{"compound": "Cu4TeSe5", "space_group": "I4/m", "method": "DFT (r2SCAN)", "reflectance at 589 nm [%]": 60.65, "refractive index at 589 nm": 2.592, "extinction coefficient at 589 nm": 3.666, "refractive index at 193 nm": 1.229, "extinction coefficient at 193 nm": 1.619}
{"compound": "cubic HgSe", "space_group": "I-43m", "method": "DFT-PBEsol", "reflectance at 589 nm [%]": 31.91, "refractive index at 589 nm": 3.273, "refractive index at 193 nm": 1.508, "extinction coefficient at 193 nm": 1.942, "measured": "HgSe (F-43m): refractive index 3.46 (at 589 nm)"}
{"compound": "Hf3SnSe8", "space_group": "R-3m", "method": "r2SCAN+D3(BJ)", "reflectance at 589 nm [%]": 36.38, "refractive index at 589 nm": 3.447, "extinction coefficient at 589 nm": 1.377, "refractive index at 193 nm": 2.203, "extinction coefficient at 193 nm": 2.004}
{"compound": "MgAl2O4 spinel", "space_group": "Fd-3m", "system": "+1.5% uniaxial strain along [111], other dimensions held", "method": "r2SCAN-L", "reflectance at 589 nm [%]": 7.038, "refractive index at 589 nm": 1.722, "extinction coefficient at 589 nm": 0.000, "refractive index at 193 nm": 1.964, "extinction coefficient at 193 nm": 0.173, "measured": "unstrained MgAl2O4 (Fd-3m): refractive index 1.72 (mean index)"}
{"compound": "hexagonal BaAuAs", "space_group": "P63/mmc", "method": "DFT (r2SCAN)", "reflectance at 589 nm [%]": 44.78, "refractive index at 589 nm": 4.203, "extinction coefficient at 589 nm": 1.837, "refractive index at 193 nm": 1.629, "extinction coefficient at 193 nm": 1.531}
{"compound": "Ta4Mo3", "space_group": "I4/mmm", "system": "-2% uniaxial strain along [100]", "method": "DFT-PBEsol", "reflectance at 589 nm [%]": 56.57, "refractive index at 589 nm": 3.434, "extinction coefficient at 589 nm": 3.459, "refractive index at 193 nm": 1.039, "extinction coefficient at 193 nm": 3.211}
{"compound": "cubic ReNiSn", "space_group": "P-43m", "system": "at 5 GPa", "method": "DFT-PBEsol", "remark": "doubtful", "reflectance at 589 nm [%]": 55.43, "refractive index at 589 nm": 3.858, "extinction coefficient at 589 nm": 3.321, "refractive index at 193 nm": 1.351, "extinction coefficient at 193 nm": 2.534}
{"compound": "hexagonal RuB", "space_group": "P-6m2", "method": "DFT (r2SCAN)", "reflectance at 589 nm [%]": 43.06, "refractive index at 589 nm": 3.358, "extinction coefficient at 589 nm": 2.144, "refractive index at 193 nm": 2.381, "extinction coefficient at 193 nm": 2.095}